DFT results

- Ca4NiCo3Si8O24 in P1, triclinic: r2SCAN+U hole mass (along a) 6.4 m_e
- BaMnPF in P4/nmm, tetragonal: r²SCAN mean Bader charge (Ba) 1.56 e, mean Bader charge (Mn) 0.85 e, mean Bader charge (P) -1.56 e, mean Bader charge (F) -0.85 e
- C14H22CuN4 in P-1, triclinic, 1 GPa: DFT-LDA (remark: doubtful) hole mass (harmonic mean over directions) 5.989 m_e
- Ca2ScRh5Ge2 in P4/mbm, tetragonal: r²SCAN electrons per atom (filled shells, Ge 4p) 2.9, band centre from the Fermi level (filled shells, Ge 4p) -4.01 eV
- Cu2InAlTe4 in I-42m, tetragonal, n-type carriers: r2SCAN with spin–orbit coupling (remark: The undoped crystal's own electrons and holes change the coefficient by 10 μV/K or more up to 10¹⁸ per cm³ at 600 K and up to 10¹⁹ at 900 K, and the second set's often at heavier doping and lower temperature too. Those values hang on the gap, and on giving electrons and holes the same relaxation time. r2SCAN usually makes a gap too narrow. HSE06 gives these bands a gap of 1.00 eV) highest power factor over relaxation time (300 K) 4.9 ×10¹⁰ W/(m K² s), highest power factor over relaxation time (600 K) 14 ×10¹⁰ W/(m K² s), highest power factor over relaxation time (900 K) 29 ×10¹⁰ W/(m K² s)
- Mg2GeO4 in Fddd: HSE calculated band gap 4.99 eV [lab value: Mg2GeO4 (spinel, Fd-3m): optical gap 5.1 eV (film, spectroscopic ellipsometry)]
- CsBe2MoF8 in R-3, rhombohedral: r2SCAN+U energy above hull 3 meV/atom, density 3.59 g/cm³
- JDF-L1 (Na2TiSi4O11·2H2O): r²SCAN nearest neighbours (H–O) 0.98 Å, nearest neighbours (Si–O) 1.59 Å, nearest neighbours (Ti–O) 1.72 Å, nearest neighbours (Na–O) 2.37 Å